Computed values

Task: estimate the r2SCAN+U result for CrMoF6 (R-3).
Answer: unit cell volume (hexagonal axes, 24 atoms) 308.6 Å³ and volume per atom 12.86 Å³

Q: What does PET-MAD-S 1.6 (machine-learned potential) give for CuAg2AsS4 (C2)?
A: The unit cell volume (16 atoms) is 336.8 Å³ and the volume per atom is 21.05 Å³.

Task: estimate the r2SCAN result for cubic perovskite ZrCdO₃.
Answer: cell volume (5 atoms) 69.10 Å³ and volume per atom 13.82 Å³

Task: estimate the r2SCAN result for Co3Al (Fm-3m).
Answer: cell volume V (16 atoms) 181.0 Å³

Task: estimate the r2SCAN+rVV10 result for TaMoS (P4/nmm).
Answer: unit-cell volume 102.1 Å³ and number of formula units Z 2

Q: What does SevenNet-0 (machine-learned potential) give for GaInPSb (P3m1, trigonal)?
A: The conventional cell volume is 112.4 Å³, the number of atoms in the cell is 4 and the volume per atom is 28.10 Å³.

Task: estimate the MACE-MPA-0 (machine-learned potential) result for InSb (P42/mnm).
Answer: volume of the conventional unit cell 307.3 Å³, number of atoms in the cell 8 and volume per atom 38.41 Å³

Q: What does PBEsol give for MnLiAgAsTe₄ (I4̄, tetragonal)?
A: The cell volume is 479.0 Å³ and the number of atoms in the cell is 16.